Formula, Symmetry, Case, Theory, Remark, Result
FeRh4Zn2Sn, P4/mmm, -, DFT-LDA, -, bulk modulus 224 GPa
LaInTeO₆, No. 149, -, r²SCAN shifted to the HSE06 gap, -, refractive index at 589 nm (across c) 1.91; refractive index at 589 nm (along c) 1.88
barium orthovanadate, No. 166, "neutral Va_O, O-rich growth conditions, 6c site at fractional coordinates (0, 0, 0.33)", r2SCAN meta-GGA, -, formation energy 5.50 eV
KCoIrSe3, P21/m, -, r2SCAN meta-GGA, "With all its spins parallel, the crystal lies 66 meV per spin above this order in r2SCAN, which is far more than in the model. So its spins don't follow the model, and none of these values can be relied on", mean spins with what they induce (Co) 2.7 μB